DFT results

NbSiC₂ in R3m by PBEsol → unit cell volume (hexagonal axes) 145.7 Å³, number of formula units Z 3
AgSbO₂ in P2₁/m by SevenNet-l3i5 (machine-learned potential) → unit cell volume (Z = 2) 148.7 Å³
moissanite-6H (SiC) by GFN1-xTB (tight binding) → unit cell volume (Z = 6) 135.4 Å³
CuAlCo₅ in I4mm by PBEsol → unit cell volume (Z = 2) 152.1 Å³
Ga₃AsP₂O₁₂ in C2 by LDA → unit cell volume (36 atoms) 451.4 Å³
In₂AlB₃N₆ in Cm by PBEsol → unit cell volume 255.6 Å³, number of formula units Z 2, volume per atom 10.65 Å³
Hg₂SeS in P4̄m2 by SevenNet-l3i5 (machine-learned potential) → unit cell volume 115.7 Å³, number of formula units Z 1, volume per atom 28.92 Å³
spinel Co₂ZnS₄ by PET-OMAD-S (machine-learned potential) → unit cell volume 849.9 Å³, number of atoms in the cell 56
NbTiC2 in Pmmn by PET-OMAD-S (machine-learned potential) → unit cell volume 83.73 Å³, number of atoms in the cell 8
YTe₃ in Cmcm by r2SCAN+rVV10 → unit cell volume 482.2 Å³, number of atoms in the cell 16
Zn₅MnO₆ in P3m1 by PET-OMat-S (machine-learned potential) → unit cell volume 152.6 Å³, number of formula units Z 1
Pt3Sb2 in Ibam by r2SCAN+D3(BJ) → unit cell volume (Z = 4) 379.5 Å³
AsSeI in C2 by r2SCAN+rVV10 → unit cell volume 359.9 Å³, number of atoms in the cell 12, volume per atom 29.99 Å³
NbTh₃C₄ in Pm3̄m by r2SCAN+rVV10 → unit cell volume 136.2 Å³, number of formula units Z 1
Chevrel-type Mo₆CdS₈ by r2SCAN → unit cell volume (hexagonal axes) 832.5 Å³, number of formula units Z 3, volume per atom 18.50 Å³
Mn₃B₄ in Immm by r2SCAN → unit cell volume (14 atoms) 113.8 Å³
CsPO₃ in P2₁/c by r2SCAN+rVV10 → unit cell volume 361.2 Å³, number of formula units Z 4
HfTeSe2S2 in P-1 by SevenNet-l3i5+D3(BJ) (machine-learned potential) → unit cell volume (12 atoms) 288.2 Å³
Rh₃Ru₃Ge₈ in I4̄ by r2SCAN → unit cell volume (Z = 2) 441.8 Å³, volume per atom 15.78 Å³
CrNbN₂ in P4/mmm by PBEsol → unit cell volume (4 atoms) 38.64 Å³
Cd₂SnCs₂Te₄ in C2/m by HSE06 → unit cell volume 702.2 Å³, number of formula units Z 2
Cu2HfAs2 in P-3m1 by LDA → unit cell volume 80.52 Å³, number of atoms in the cell 5
Sr6YGa(BO3)6 in R-3 by r2SCANh → unit cell volume (hexagonal axes, Z = 3) 1170 Å³
Ag₃YSi₂ in P6/mmm by PBEsol → unit cell volume 108.8 Å³, number of atoms in the cell 6
HgPdTi₄ in P4/mmm by r2SCAN+rVV10 → unit cell volume (6 atoms) 101.5 Å³
RhRu₈ in I4/mmm by r2SCAN → unit cell volume (18 atoms) 244.1 Å³, volume per atom 13.56 Å³
ZnPt₂Fe in P4/mmm by r2SCAN → unit cell volume 56.16 Å³, number of formula units Z 1
ilmenite TiMgO₃ by r2SCAN → unit cell volume (hexagonal axes, Z = 6) 307.0 Å³
Sr₂H₃I in P3̄m1 by PET-OMat-S+D3(BJ) (machine-learned potential) → unit cell volume 114.8 Å³, number of atoms in the cell 6, volume per atom 19.13 Å³
SrO₄Br₂ in Ccce by r2SCAN+D3(BJ) → unit cell volume 473.9 Å³, number of atoms in the cell 28
PtCu3 in Pm-3m by PET-MAD-S 1.6 (machine-learned potential) → unit cell volume 50.05 Å³, number of atoms in the cell 4, volume per atom 12.51 Å³
Ga₇Sb₄As₃ in R3m by PBE → unit cell volume (hexagonal axes) 1150 Å³, number of atoms in the cell 42